{"compound": "tetragonal Pd3Zn", "space_group": "No. 139", "method": "r2SCAN meta-GGA", "magnetic moment [μB per formula unit]": 0.00}
{"compound": "MoReSe3Te", "space_group": "P3m1", "method": "r2SCAN meta-GGA", "remark": "another spin order may be lower", "total magnetic moment per formula unit [μB]": 0.84}